Task: estimate the SevenNet-l3i5 (machine-learned potential) result for NiCoAl2 (P4/mmm, No. 123).
Answer: cell volume (Z = 1) 47.64 Å³